Within r²SCAN, PtPd4IrFe6 (space group P4/mmm) (remark: the magnetic order is undecided) is found to have a maximum on-site magnetic moment of 3.30 Bohr magnetons, a saturation magnetisation μ_0M_s of 1.52 T, an absolute spin polarisation at the Fermi level of 61 % and a lowest energy among non-FM spin configurations, referenced to FM of 3 meV per magnetic atom.

FeSrAsO (space group P21/m) was studied in r²SCAN, where its maximum on-site magnetic moment equals 3.30 Bohr magnetons, its saturation magnetisation μ_0M_s equals 0.00 T, its absolute spin polarisation at the Fermi level equals 0.00 % and its lowest energy among non-FM spin configurations, referenced to FM equals -169 meV per magnetic atom.

Within r²SCAN+U, Ni2MnGeO6 (space group P-1) is found to have a maximum on-site magnetic moment of 2.56 Bohr magnetons, a saturation magnetisation μ_0M_s of 0.12 T and a lowest energy among non-FM spin configurations, referenced to FM of -43 meV per magnetic atom.

Within r²SCAN, Be5Mn2Nb4Si (space group Amm2) is found to have a maximum on-site magnetic moment of 3.06 Bohr magnetons, a saturation magnetisation μ_0M_s of 0.00 T, an absolute spin polarisation at the Fermi level of 0.00 % and a lowest energy among non-FM spin configurations, referenced to FM of -79 meV per magnetic atom.